We ran DFT-r2SCAN on orthorhombic bismuth orthoniobate and found that its single-axis rms displacement u_rms (Bi, 298 K) is 0.087 angstrom, its single-axis rms displacement u_rms (Nb, 298 K) is 0.068 angstrom and its single-axis rms displacement u_rms (O, 298 K) is 0.100 angstrom.